Calculated properties

PbVP2O8 (C2/c) / PBE+U (remark: another spin order may be lower) / total magnetic moment per formula unit: 1.00 μB
Cs2Ba3I8 (No. 5) / r2SCAN+rVV10 / total spin moment per formula unit: 0.00 μB
monoclinic Y2MoO6 / r2SCAN0 / total magnetic moment: 0.00 μB per formula unit
MnCoAl (No. 107) / PBEsol+SOC / magnetic moment: 2.93 μB per formula unit
Gd5Sc3O12 (No. 1) / r2SCAN (remark: the magnetic order is undecided) / magnetic moment: 7.0 μB per formula unit
LiCuGaAlS4 (No. 82) / r2SCAN / total spin moment: 0.00 μB per formula unit
Ba8MnGe (No. 129) / r2SCAN / magnetic moment: 0.11 μB/formula unit
AlWSiON3 (P3m1) / r2SCAN / total magnetic moment per formula unit: 0.00 μB
Ho5V2O12 (No. 12) / r2SCAN+rVV10 (remark: 4f moments left out; the magnetic order is undecided) / magnetic moment: 1.00 μB per formula unit
Ba2EuSb2 (No. 164) / HSE06+SOC (remark: another spin order may be lower) / total magnetic moment: 6.96 μB per formula unit
Bi2GeTeO8 (No. 13) / r2SCAN / magnetic moment: 0.00 μB/formula unit
NiPd2Fe (P4/mmm) / r2SCAN / net magnetic moment: 4.78 μB per formula unit
Ba6Au2N (No. 14) / r2SCAN / total magnetic moment per formula unit: 0.54 μB
U2Ni2In (No. 127) / TASK (remark: other calculations of this phase find no net moment) / net magnetic moment: 4.31 μB/formula unit
Zr2FeGa8 (No. 123) / r2SCAN / net moment: 0.00 μB/formula unit
GaFe3O6 (No. 146) / PBE+U / total magnetic moment per formula unit: 14.99 μB
KSc2GaO5 (No. 194) / HSE06 / total magnetic moment: 0.00 μB per formula unit
Sr8MnHf7N16 (No. 12) / r2SCANh / total spin moment: 0.00 μB per formula unit
GaSiSb (No. 166) / r2SCAN+rVV10 / magnetic moment: 0.00 μB/formula unit
Sc11Ru4 (No. 225) / r2SCAN / magnetic moment per formula unit: 0.00 μB
TaNb2O3 (No. 131) / r2SCAN / magnetic moment: 0.00 μB per formula unit
delafossite CuAlO2 (R-3m) / r2SCAN+U / total magnetic moment: 0.00 μB per formula unit
Mn3Co3AsP2 (No. 189) / PBE (remark: another spin order may be lower) / magnetic moment: 9.23 μB/formula unit
Mg5Hg3Se16 (R-3) / r2SCAN+rVV10 / net moment: 0.00 μB/formula unit
Cs5NpO5 (No. 12) / r2SCAN+U / total spin moment per formula unit: 0.00 μB
(SOBr2)(SO2Cl2) (No. 2) / r2SCAN+D4 / magnetic moment: 0.00 μB per formula unit
Chevrel-phase Mo3Te4 / r2SCAN+rVV10 / total magnetic moment: 0.00 μB/formula unit
Ag2PbIrCl8 (No. 10) / r2SCAN+rVV10 / total magnetic moment: 0.88 μB per formula unit
tapiolite iron(II) tantalate / r2SCAN+U+rVV10 / magnetic moment per formula unit: 0.00 μB
KScVCl6 (No. 163) / r2SCAN+U+rVV10 / total spin moment: 3.00 μB/formula unit
calcite-type manganese(II) carbonate / SCAN (remark: not the ground state) / magnetic moment per formula unit: 5.0 μB
GdCu2Al3 (No. 191) / PBEsol+U (remark: another spin order may be lower) / total magnetic moment: 7.12 μB per formula unit